AsS₂ in C2
functional: r²SCAN+D3(BJ)
unit cell volume (Z = 8): 563.7 Å³

CaNiAu₅As₃ in Pm
functional: DFT (r2SCAN)
unit cell volume: 377.6 Å³
number of atoms in the cell: 20

LaCu4PO in P-3m1
functional: r²SCAN+rVV10
unit-cell volume: 199.5 Å³
number of formula units Z: 2

Ni₂In₃ in P3̄m1
functional: SevenNet-0 (machine-learned potential)
unit cell volume: 90.58 Å³
number of formula units Z: 1

Ti₃Ir₃Bi₂Sb in P3m1
functional: r²SCAN+D4
unit-cell volume: 179.3 Å³
number of formula units Z: 1

CaMgGa₃ in I4̄m2
functional: WC
volume of the conventional unit cell (Z = 2): 206.4 Å³

CsCl-type RhAl
functional: PET-OMat-S (machine-learned potential)
unit cell volume: 27.01 Å³
number of atoms in the cell: 2

SrCaSc₂As₂O₂ in Pm
functional: hybrid DFT (HSE06)
unit-cell volume: 173.8 Å³
number of formula units Z: 1
volume per atom: 21.73 Å³

Ni₄Ir in I4/m
functional: DFT (r2SCAN)
volume of the unit cell (10 atoms): 114.1 Å³

Bi₂STe₂ in R3m
functional: PET-OMAD-S+D3(BJ) (machine-learned potential)
unit cell volume (hexagonal axes): 432.5 Å³
number of formula units Z: 3

Ge2ZrSnO6 in Pm
functional: DFT (PBEsol)
unit-cell volume: 137.0 Å³
number of formula units Z: 1

KAuO₂ in C2/m
functional: SevenNet-l3i5+D3(BJ) (machine-learned potential)
cell volume V: 135.0 Å³
number of formula units Z: 2

Ag₄Al₃ in Immm
functional: hybrid DFT (HSE06)
unit cell volume: 232.8 Å³
number of atoms in the cell: 14

La2ZnZrO6 in R-3
functional: DFT (r2SCAN)
conventional cell volume (hexagonal axes): 399.3 Å³
number of atoms in the cell: 30
volume per atom: 13.31 Å³

LiO₈ in P1̄
functional: BEEF-vdW
unit cell volume: 107.1 Å³
number of atoms in the cell: 9

HfGeO₄ in Cmmm
functional: MACE-MPA-0 (machine-learned potential)
unit cell volume (Z = 2): 134.3 Å³

ScNb₅ in Cmmm
functional: DFT (PBEsol)
cell volume V: 217.3 Å³
number of atoms in the cell: 12
volume per atom: 18.11 Å³

BeHgGe₂As₄ in I4̄2m
functional: PET-MAD-S 1.6 (machine-learned potential)
volume of the conventional unit cell: 359.8 Å³
number of formula units Z: 2
volume per atom: 22.49 Å³

zinc-blende GaSb in F-43m
functional: r²SCAN+rVV10
conventional cell volume: 227.4 Å³
number of atoms in the cell: 8

In₂Te in R3̄m
functional: DFT (r2SCAN)
unit-cell volume (hexagonal axes, Z = 6): 562.4 Å³

AlPTe₂Se₂ in P1
functional: DFT-LDA
remark: doubtful: it relaxed to a cell whose proportions differ from the given one's by over 8%
unit cell volume: 163.5 Å³
number of formula units Z: 1

LaAg9Zn3 in C2/m
functional: DFT (r2SCAN)
cell volume V (26 atoms): 470.6 Å³
volume per atom: 18.10 Å³

Cs3KV2F12 in P-4m2
functional: PBE+U
unit cell volume: 370.6 Å³
number of atoms in the cell: 18

Nb₃Cr₈Al in P3m1
functional: DFT (r2SCAN)
unit-cell volume: 161.8 Å³
number of atoms in the cell: 12